First-principles data

formula; space group; functional; remark; result
NiAg; R-3m; vdW-DF2; -; total magnetic moment 0.39 μB/formula unit
Ba1 Ir1 O2; Cmcm; r2SCAN; the magnetic order is undecided; net magnetisation 0.00 μB per formula unit
Au1 In1 O4 Sr1; Pnna; r2SCAN; -; net magnetic moment 0.00 μB/formula unit
Ba1 Mn1 O2 S1; P4/mmm; PBE; -; total magnetic moment 0.00 μB/formula unit
C₄H₅EuN₂O₇S; P2₁/c; r²SCAN+rVV10; -; net moment 6.01 μB/formula unit
B7 Co4 Cr3; Cmcm; PBE; another spin order may be lower; total magnetic moment 2.51 μB/formula unit
B1 Sc3 Tl1; Pm3̄m; r2SCAN; -; net moment per formula unit 0.00 μB
Ca1 Mo1 O6 Se1; P2₁; r²SCAN+rVV10; -; total magnetic moment 0.00 μB per formula unit